Calculated properties

1. LiNdSe2 (I41/amd, #141): r2SCAN+rVV10 cell volume (Z = 4) 401.1 Å³
2. C5H6Br2N2 (Cmce, #64): r2SCAN+rVV10 cell volume V 1495 Å³, number of atoms in the cell 120
3. MgGa2O4 (Cmcm, #63): r2SCAN unit cell volume 262.4 Å³, number of atoms in the cell 28, volume per atom 9.370 Å³
4. PdAl2 (Fm-3m, #225): MACE-MPA-0 (machine-learned potential) conventional cell volume (12 atoms) 208.1 Å³, volume per atom 17.34 Å³
5. hexagonal YSi2: r2SCAN-L unit cell volume 56.99 Å³, number of formula units Z 1
6. Cr2CoB2 (Immm, #71): r2SCAN unit cell volume (Z = 2) 88.10 Å³
7. In2Al3P2Sb3 (R3m, #160): AM05 volume of the conventional unit cell (hexagonal axes) 832.7 Å³, number of formula units Z 3
8. ScFe6Ge6 (P6/mmm, #191): r2SCAN volume of the unit cell 179.9 Å³, number of atoms in the cell 13